DFT results

We ran r2SCAN+rVV10 shifted to the HSE06 gap on Zn(BF4)2 (C2/m) and found that its refractive index at 589 nm for light polarized along b is 1.36, its refractive index (589 nm, 40° from c) is 1.38 and its refractive index for 589 nm light polarised at an angle of 29° to the a-axis is 1.40.
When monoclinic Sr2BiInO6 (P21/c) is calculated with r2SCAN shifted to the HSE06 gap, the RI at 589 nm (along c) is 2.30, the refractive index at 589 nm for light polarized along b is 2.30 and the refractive index at 589 nm normal to the bc plane is 2.31.
When C24H20BNa (I-42m) is calculated with r2SCAN+rVV10 shifted to the HSE06 gap, the n_⊥c (λ = 589 nm) is 1.88 and the RI at 589 nm (along c) is 1.72.
We ran r2SCAN+rVV10 shifted to the HSE06 gap on monoclinic C13H12N2O2 (Cc) and found that its refractive index (589 nm, 33° from c) is 1.71, its refractive index for 589 nm light polarised at an angle of 46° to the a-axis is 1.89 and its refractive index at 589 nm for light polarized along b is 1.90.
We ran r2SCAN+U shifted to the HSE06 gap on rhombohedral Zn2GaV3O8 (R-3) and found that its n_⊥c (λ = 589 nm) is 2.22 and its RI at 589 nm (along c) is 2.05.
When TeSeO4 (Pmmn) is calculated with r2SCAN+rVV10 shifted to the HSE06 gap, the RI at 589 nm (along a) is 2.32, the refractive index at 589 nm for light polarized along b is 2.25 and the RI at 589 nm (along c) is 1.95.
We ran r2SCAN+rVV10 shifted to the HSE06 gap on monoclinic LiOH·H2O (C2/m) and found that its refractive index (589 nm, 25° from c) is 1.46, its refractive index at 589 nm for light polarized along b is 1.49 and its refractive index for 589 nm light polarised at an angle of 44° to the a-axis is 1.53. In the lab, LiOH·H2O (C2/m) shows a refractive index of 1.46 (monoclinic, at 589 nm, least principal value, 298 K).
We ran r2SCAN shifted to the HSE06 gap on TaO2 (P21/c) and found that its refractive index at 589 nm for light polarized along b is 2.87, its refractive index (589 nm, 9° from c) is 3.09 and its index of refraction at 589 nm approximately perpendicular to the bc-plane is 3.45.